Q: What does r2SCAN+rVV10 give for Li3Ga2 [R-3m]?
A: The volume of the conventional unit cell (hexagonal axes) is 221.1 Å³, the number of atoms in the cell is 15 and the volume per atom is 14.74 Å³.

Task: estimate the HSE06 result for Cd2OSe [P4/nmm].
Answer: cell volume (8 atoms) 151.9 Å³

Task: estimate the r2SCAN+rVV10 result for MgZnO2 [P3m1].
Answer: volume of the unit cell 140.6 Å³, number of formula units Z 3 and volume per atom 11.72 Å³

Task: estimate the HSE06+D3(BJ) result for C4H8N10S8 [P-1].
Answer: unit cell volume 404.6 Å³ and number of formula units Z 1

Task: estimate the LDA result for NaZnSb (sodium zinc antimonide) [P4/nmm].
Answer: unit cell volume 135.2 Å³ and number of formula units Z 2

Task: estimate the OFR2 result for GeSeO [P3_1].
Answer: volume of the unit cell (Z = 3) 185.3 Å³

Q: What does HSE06 give for MnTaO4 [P-1]?
A: The volume of the conventional unit cell is 132.2 Å³, the number of atoms in the cell is 12 and the volume per atom is 11.02 Å³.

Task: estimate the r2SCAN result for ordered MgAl0.5Ga1.5O4 [Cm].
Answer: conventional cell volume (28 atoms) 280.4 Å³

Q: What does r2SCAN give for Be (beryllium) [P6/mmm]?
A: The unit cell volume (3 atoms) is 24.24 Å³.

Q: What does r2SCAN+rVV10 give for PdGaF7 [Immm]?
A: The unit cell volume (Z = 2) is 212.6 Å³ and the volume per atom is 11.81 Å³.

Task: estimate the SevenNet-l3i5 (machine-learned potential) result for AuPd2Sn [Ama2].
Answer: unit cell volume (Z = 4) 279.2 Å³

Task: estimate the r2SCAN+rVV10 result for C20H12F6O4 [P-1].
Answer: unit-cell volume 409.9 Å³ and number of atoms in the cell 42